DFT results

Compound, Symmetry, Theory, Highest phonon energy ħω_max [meV]
Sc₃RuPt₂Ga₃, P6̄2m, r2SCAN meta-GGA, 34
YbAg₂Si₂, I4/mmm, r2SCAN meta-GGA, 60
Ca2MgPd2, Immm, r2SCAN meta-GGA, 36
half-Heusler MgPdSb, -, r2SCAN meta-GGA, 29
Zr3RhIrIn3, P-6, PBEsol + SOC, 29
Al₅Ge, Cmmm, r2SCAN meta-GGA, 41
Nb3Ru, Pm-3n, r2SCAN meta-GGA, 37
LaNi2P2, I4/mmm, r2SCAN meta-GGA, 42
Sr₂ScPd₇P₃, I4̄m2, r2SCAN meta-GGA, 41
CaPd₂Al₃, P6/mmm, r2SCAN meta-GGA, 47
ZrTa₂N, P4/nmm, PBEsol + SOC, 71
1T-IrTe₂, -, r2SCAN meta-GGA, 21
ScNiGa₂, Cmcm, r2SCAN meta-GGA, 34
ScGe, Cmcm, r2SCAN meta-GGA, 34
LaPt₄In, F4̄3m, PBEsol + SOC, 28
Mg₃Ir, P6₃cm, PBEsol + SOC, 43